Crystal & Space group & System & Theory & Remark & Result \\
\hline
Sr$_{2}$Ca$_{2}$Bi$_{2}$O & I4/mmm, tetragonal & - & HSE06 with spin–orbit coupling & - & Seebeck coefficient S (undoped, DOS scattering, 600 K) -245 μV/K; Seebeck coefficient S (undoped, DOS scattering, 900 K) -191 μV/K \\
KInCl2F2 & P4/mmm & - & DFT-r2SCAN & - & convex hull distance ΔE$_{hull}$ 18 meV atom⁻¹; atomization energy per atom 3.59 eV per atom; theoretical density 3.07 g/cm^3 \\
Sn$_{2}$OIF & Ccc2, orthorhombic & - & Meep, on r2SCAN with the gap of HSE06 & - & extinction ratio of the wire-grid polariser at a wavelength of 248 nm 47.0 dB; TM transmittance of the wire-grid polarizer at 248 nm 41 % \\
TiMoS$_{3}$ & P2$_{1}$/m, monoclinic & - & DFT-r2SCAN & - & second-order elastic constant C$_{46}$ 14.5 GPa \\
Ba$_{2}$CaCuSb$_{2}$F$_{14}$ & C2/c, monoclinic & - & DFT-HSE06 & - & largest absolute integrated magnetization in any Cu atomic sphere 0.81 Bohr magnetons \\
La$_{3}$GeS$_{2}$ & P$\bar{3}$m1, trigonal & - & r2SCAN+SOC & - & theoretical band-gap energy 0.00 eV \\
Au$_{3}$Ag$_{7}$Sn & P3m1, trigonal & neutral gold on the silver site (next to 7 Ag, 2 Au and 2 Sn), 33-site supercell & DFT-PBEsol & - & density of states within about 0.4 eV of the Fermi energy 0.288 states/eV per atom \\
UPt$_{2}$Sn & P6$_{3}$/mmc, hexagonal & +1.6% biaxial strain parallel to (0001) & PET-OMat-S (machine-learned potential) & doubtful: it relaxed to a cell whose proportions differ from the given one's by over 8% & mean atomic volume 22.7 Å^3/atom \\